First-principles data

r2SCANh run on Bi15Sc16GaO48 (R3) finished: unit cell volume (hexagonal axes) = 3218 Å³, number of atoms in the cell = 240, volume per atom = 13.41 Å³
r2SCAN run on silver chromium diselenide (AgCrSe2) (R3m, rhombohedral) finished: unit cell volume (hexagonal axes, 12 atoms) = 254.3 Å³
EAM (force field) run on Al7Cu (C2/m, monoclinic) finished: unit cell volume = 237.2 Å³, number of formula units Z = 2
r2SCAN run on Sn2Te3 (P1, triclinic) finished: unit cell volume (10 atoms) = 345.3 Å³
r2SCAN run on Ni5B3 (P-1, triclinic) finished: unit cell volume = 134.7 Å³, number of formula units Z = 2, volume per atom = 8.420 Å³
optPBE-vdW run on Pb2Br2ICl (Pm, monoclinic) finished: unit cell volume (6 atoms) = 228.5 Å³, volume per atom = 38.08 Å³
r2SCAN run on Ir2MnSn (Cmmm) finished: unit cell volume = 124.2 Å³, number of atoms in the cell = 8, volume per atom = 15.52 Å³
r2SCAN run on LuY4P5 (I4/m, tetragonal) finished: unit cell volume (20 atoms) = 451.4 Å³
PBEsol run on Ag4VHf5 (Cmmm, orthorhombic) finished: unit cell volume (Z = 2) = 370.2 Å³
r2SCAN run on hexagonal La2O3 (P-3m1) finished: unit cell volume (5 atoms) = 82.15 Å³, volume per atom = 16.43 Å³
r2SCAN run on AlTlLi2O4 (I-42m, tetragonal) finished: unit cell volume = 183.8 Å³, number of formula units Z = 2
PBEsol run on Ga3NiAg2La3 (P-62m, hexagonal) finished: unit cell volume = 193.3 Å³, number of atoms in the cell = 9
LDA run on PtAu (P-6m2, hexagonal) finished: unit cell volume (Z = 1) = 38.77 Å³
r2SCAN run on Ta2V3Mn (R-3m) finished: unit cell volume (hexagonal axes) = 259.5 Å³, number of formula units Z = 3, volume per atom = 14.42 Å³
r2SCAN run on Hf2Si2SO7 (Cm, monoclinic) finished: unit cell volume (Z = 2) = 289.2 Å³, volume per atom = 12.05 Å³
PBE run on W3Al (P4/mmm) finished: unit cell volume (4 atoms) = 63.28 Å³